According to PET-OMat-S+D3(BJ) (machine-learned potential), BaFeSeO₆ [P312] has a cell volume (Z = 1) of 128.0 Å³ and a volume per atom of 14.22 Å³.
At the MACE-MPA-0 (machine-learned potential) level, GaAl3N2P2 [Cmm2] shows a cell volume of 240.9 Å³ and a number of formula units Z of 2.
According to r²SCAN, Sr₂CaCu₃O₆ [C2/m] has a cell volume (24 atoms) of 303.9 Å³.
At the PBE level, SmCo₈NiGa₂ [I4₁/amd] shows a cell volume of 622.6 Å³ and a number of formula units Z of 4.
According to LDA, CoGe₂ [Cmmm] has a cell volume (Z = 4) of 166.8 Å³.
At the PET-OMat-S (machine-learned potential) level, Ce3Ni2B2N3 [I4/mmm] shows a cell volume of 258.5 Å³ and a number of atoms in the cell of 20.
According to PBE, V₄TiCN₄ [P3m1] has a cell volume (Z = 1) of 89.90 Å³.
At the PBE+D3 level, rock-salt YbSe [Fm3̄m] shows a cell volume of 190.6 Å³ and a number of atoms in the cell of 8.
According to PET-OMat-S (machine-learned potential), Ba3Pd2Cd2 [Immm] has a cell volume of 471.1 Å³, a number of atoms in the cell of 14 and a volume per atom of 33.65 Å³.
At the SevenNet-0 (machine-learned potential) level, Cs₄AsF [R3̄m] (remark: doubtful: it relaxed to a cell whose proportions differ from the given one's by over 8%) shows a cell volume (hexagonal axes) of 711.3 Å³ and a number of atoms in the cell of 18.
According to AM05, NiCu [P-6m2] has a cell volume (2 atoms) of 21.54 Å³ and a volume per atom of 10.77 Å³.
At the PBEsol level, ZrMn2Al5 [I4/mmm] shows a cell volume of 237.3 Å³ and a number of atoms in the cell of 16.
At the HSE06 level, CuAl₅ [Pmmm] shows a cell volume of 93.21 Å³ and a number of atoms in the cell of 6.
At the r2SCAN+rVV10 level, Er-211 (BaEr₂CuO₅) shows a cell volume of 473.4 Å³ and a number of formula units Z of 4.
According to HSE06, WC-type MoP has a cell volume (2 atoms) of 28.16 Å³.
According to PET-MAD-S 1.6 (machine-learned potential), Zr₃Ir [I4̄2m] has a cell volume of 666.9 Å³ and a number of atoms in the cell of 32.
At the r²SCAN level, La₂RhCu [P2₁/m] shows a cell volume of 194.8 Å³ and a number of atoms in the cell of 8.
According to PBEsol, L12 TmPt₃ has a cell volume of 65.97 Å³ and a number of formula units Z of 1.
At the r2SCAN+rVV10 level, RbEr₂Cu₃Se₅ [Cmcm] shows a cell volume (Z = 4) of 978.6 Å³.
According to LDA, Mg₄SSe₂Te [R3m] has a cell volume (hexagonal axes, 24 atoms) of 634.0 Å³.
At the PBE+D3 level, olivine-type Mg₂GeSe₄ shows a cell volume of 656.6 Å³, a number of formula units Z of 4 and a volume per atom of 23.45 Å³.
According to PBEsol, FeCoAl₂ [I4₁/amd] has a cell volume (32 atoms) of 363.6 Å³.
According to r²SCAN, Zr₅Fe₂Bi [I4/mcm] has a cell volume of 666.9 Å³, a number of atoms in the cell of 32 and a volume per atom of 20.84 Å³.
According to LDA, Li₂TlSbBr₆ [R3̄] has a cell volume (hexagonal axes, 30 atoms) of 893.2 Å³.
At the r2SCAN+rVV10 level, K₂TiCl₆ [I4/m] shows a cell volume (Z = 2) of 455.6 Å³.
According to PET-OMAD-S (machine-learned potential), Hg₂Zn₃SSe₄ [R3m] has a cell volume (hexagonal axes) of 724.4 Å³ and a number of atoms in the cell of 30.
According to r2SCAN+rVV10, SrCa₃O₄ [Pm3̄m] has a cell volume of 116.6 Å³ and a number of formula units Z of 1.
At the r2SCAN+U+rVV10 level, KCrBr₃ [Cc] shows a cell volume (40 atoms) of 1165 Å³ and a volume per atom of 29.13 Å³.
At the SevenNet-l3i5 (machine-learned potential) level, Ru₁₁Ni [Pmm2] shows a cell volume of 165.5 Å³ and a number of formula units Z of 1.
According to PBEsol, Hg₂PCl [R3m] has a cell volume (hexagonal axes, Z = 3) of 334.2 Å³ and a volume per atom of 27.85 Å³.
At the PBEsol level, Sb₂GaP₂As [I4̄m2] shows a cell volume of 306.5 Å³ and a number of formula units Z of 2.
According to LDA, C18H12AgS12 [P-1] has a cell volume (Z = 1) of 497.0 Å³.